PtBaSb (P-6m2, no. 187) by r2SCAN+rVV10 → absorptive part of the interband relative permittivity at 0.5 eV 1.2, absorptive part of the interband relative permittivity at 0.75 eV 2.0, absorptive part of the interband relative permittivity at 1 eV 4.4, absorptive part of the interband relative permittivity at 1.25 eV 24, absorptive part of the interband relative permittivity at 1.5 eV 17, absorptive part of the interband relative permittivity at 2 eV 7.5